DFT results

At the DFT (r2SCAN) level, Sc8CoAg2 (space group Cm) shows a calculated energy band gap of 0.00 eV.

At the r2SCAN+rVV10 level, Cs$_2$Na$_2$NpTe$_4$ (space group #12) shows a tellurium 5s band centre (filled states only, valence band top at zero) of -9.63 eV, an electron occupation of the 5p subshell per tellurium atom of 4.8 and a tellurium 5p band centre (filled states only, valence band top at zero) of -1.05 eV.

At the DFT-PBEsol level, PrRu4P12 (space group #204) shows a G (polycrystalline average) of 105 GPa, a Young's modulus of a randomly oriented polycrystal of 264 GPa, an isotropic Poisson's ratio of 0.255, a c$_{11}$ of 318 GPa, a c$_{12}$ of 111 GPa and a c$_{13}$ of 111 GPa.

At the HSE03 level, Si3CSn2 (space group Imm2) (+1.5% biaxial strain in the (100) plane) shows an average DOS within approximately ±0.2 eV of the Fermi level of 0.124 states/eV per atom, a strain energy per atom of 5.322 meV per atom and a half-trace of the in-plane stress tensor (compression negative) of 2.631 GPa.

At the DFT (r2SCAN) level, Tl2Ag2MnO6 (space group C2/m) shows a Mn–O nearest-neighbor distance of 1.89 angstrom, an Ag–O nearest-neighbor distance of 2.09 angstrom and a Tl–O nearest-neighbor distance of 2.24 angstrom.

According to DFT (r2SCAN), NiTiSnS$_3$ (space group #11) has a mean atomic volume of 19.0 Å³ per atom.

At the r2SCAN+rVV10 level, Ba2Rh3PdBi4 (space group P-4m2) shows an electron occupation of the 5p subshell per barium atom of 6.0, a DOS-weighted average of E − E$_F$ over occupied Ba 5p states of -13.54 eV, an electron occupation of the 4d subshell per rhodium atom of 8.6, a DOS-weighted average of E − E$_F$ over occupied Rh 4d states of -2.03 eV, an electron occupation of the 4d subshell per palladium atom of 9.4 and a DOS-weighted average of E − E$_F$ over occupied Pd 4d states of -3.00 eV.

According to r2SCAN+rVV10, BaLaRh$_2$Sb$_2$ (space group #164) has a DOS(E$_F$) (with SOC) of 0.81 per eV per atom.

At the DFT (r2SCAN) level, Ca5La (space group Amm2) shows a magnetic moment per atom of 0.14 μB per atom.

According to r2SCAN with HSE06 band edges, a substitutional nitrogen impurity at the oxygen site in lithium orthoniobate (Li$_3$NbO$_4$) (space group #13) (Wyckoff site 4g, x = 0.27, y = 0.39, z = 0.5) (remark: further charges may be stable) has a zero-phonon transition energy for electron capture by the q = 0 defect of 3.60 eV.

According to hybrid DFT (HSE06), SrFeNiAs$_2$ (space group #119) has a calculated energy band gap of 0.00 eV.

According to DFT (r2SCAN), Pd$_5$Cu$_4$ (space group #139) has a ΔE$_f$ of -0.08 eV atom⁻¹.

According to DFT-PBEsol, LaLuH$_4$ (space group #123) (1/1 superlattice) has a ΔE$_f$ of -0.69 eV atom⁻¹.

At the hybrid DFT (HSE06) level, hydrogen in an interstitial position in Bi$_2$WO$_4$(TeO$_3$)$_2$ (space group #15) (remark: further charges may be stable) shows a (+/-) defect level above the top of the valence band of 3.22 eV and a (+/-) defect level below the bottom of the conduction band of 0.68 eV.

According to hybrid DFT (HSE06), alpha-Ba$_2$ZrF$_8$ has a calculated energy band gap of 8.47 eV.

At the r2SCAN+rVV10 with HSE06 band edges level, the orthorhombic InI(001)/cubic GaAs(110) heterojunction shows a valence band offset of InI with respect to GaAs of -0.48 eV and a conduction band offset of InI with respect to GaAs of -0.37 eV.